Crystal & Space group & System & Functional & Remark & Result \\
\hline
Y5Pt2As & I4/mcm & - & r2SCAN & - & resistivity times mean free path along worst axis 32.8 ×10⁻¹⁶ Ω m² \\
La2YAg2 & P21/m & - & r2SCAN & - & states at the Fermi level per eV per atom of its element (La 5d) 1.05; states at the Fermi level per eV per atom of its element (La 4f) 0.12; states at the Fermi level per eV per atom of its element (Y 4d) 1.12; states at the Fermi level per eV per atom of its element (Ag 4d) 0.054 \\
SiTe & Cm & - & r2SCAN+rVV10 and r2SCAN & - & electron Frohlich coupling 0.273; electron polaron binding 5.6 meV; electron polaron mass 0.44 m_e; hole Frohlich coupling 0.282; hole polaron binding 6.0 meV; hole polaron mass 0.45 m_e \\
Hf3Ni4Sb4 & I-42m & - & r2SCAN with spin–orbit coupling & The undoped crystal's own electrons and holes change the coefficient by 10 μV/K or more up to 10¹⁸ per cm³ at 600 K and up to 10¹⁹ at 900 K, and the second set's often at heavier doping and lower temperature too. Those values, of which some even have their sign reversed, hang on the gap, and on giving electrons and holes the same relaxation time. HSE06 gives these bands a gap of 0.84 eV & undoped Seebeck coefficient (600 K) -72 μV/K; undoped Seebeck coefficient (900 K) -112 μV/K \\
C5H6ClCrNO3 & Cc & - & HSE06 & - & calculated band gap 4.22 eV \\
Li2U3O7(PO4)2 & I41/amd & - & r2SCAN with spin–orbit coupling & - & r2SCAN gap with the coupling 2.34 eV \\
Ca2YZn & P4mm & - & r2SCAN & - & plasma frequency 2.28 eV; rms Fermi velocity 3.28 ×10⁵ m/s; resistivity times mean free path 34.9 ×10⁻¹⁶ Ω m²; lowest plasma frequency 2.25 eV; highest plasma frequency 2.34 eV; resistivity times mean free path along best axis 33.6 ×10⁻¹⁶ Ω m² \\
CsPrHgSe3 & Cmcm & at 300 K & r2SCAN+rVV10 & - & lattice thermal conductivity within one 100 nm grain (a) 1.0 W/(m K); lattice thermal conductivity within one 100 nm grain (b) 0.32 W/(m K); lattice thermal conductivity within one 100 nm grain (c) 0.76 W/(m K) \\
GdGa2 & P6/mmm & - & r2SCAN & - & elastic constant (C11) 193 GPa; elastic constant (C12) 53.5 GPa; elastic constant (C13) 32.9 GPa; elastic constant (C33) 121 GPa; elastic constant (C44) 60.1 GPa \\
beta-BiB3O6 & P21/c & holes & r2SCAN with spin–orbit coupling & - & Seebeck coefficient at 600 K (doping 1e+18 per cm³) 677 μV/K; Seebeck coefficient at 600 K (doping 1e+19 per cm³) 479 μV/K; Seebeck coefficient at 600 K (doping 1e+20 per cm³) 281 μV/K; Seebeck coefficient at 600 K (doping 1e+21 per cm³) 93 μV/K \\
YBiSn2O7 & Imma & p-type carriers & r2SCAN with spin–orbit coupling & - & Seebeck coefficient at 600 K (doping 1e+18 per cm³) 644 μV/K; Seebeck coefficient at 600 K (doping 1e+19 per cm³) 447 μV/K; Seebeck coefficient at 600 K (doping 1e+20 per cm³) 256 μV/K; Seebeck coefficient at 600 K (doping 1e+21 per cm³) 112 μV/K \\
C5H13Cl3N2Zn & P21 & - & r2SCAN+rVV10 & - & nearest neighbours (N–H) 1.03 Å; nearest neighbours (H–C) 1.09 Å; nearest neighbours (N–Zn) 2.04 Å; nearest neighbours (H–Cl) 2.16 Å; nearest neighbours (Zn–Cl) 2.21 Å \\